DFT results

FeMn5Ti6 in No. 71
functional: DFT-r2SCAN
per-atom electron population of the occupied Ti(3d) states: 3.0
titanium 3d band centre (filled states only, Fermi level at zero): -1.79 eV
per-atom electron population of the occupied Mn(3d) states: 5.9
manganese 3d band centre (filled states only, Fermi level at zero): -1.93 eV
per-atom electron population of the occupied Fe(3d) states: 6.9
iron 3d band centre (filled states only, Fermi level at zero): -1.99 eV

Ti5C4N in Immm
functional: DFT-r2SCAN
EFG tensor eigenvalue Vzz for N: 0.42 ×10²¹ V/m²
electric field gradient asymmetry η at the nitrogen nucleus: 0.79
N quadrupolar coupling magnitude: 0.208 MHz
highest zero-field quadrupole resonance frequency of the N nuclei: 0.197 MHz